Calculated properties

| Formula | Symmetry | Case | Method | Directionally averaged tensile surface stress [N/m] |
|---|---|---|---|---|
| monoclinic BaCrN$_3$(10$\bar{1}$) surface | P2$_1$/m, No. 11 | N termination above Ba | r2SCAN | 0.7 |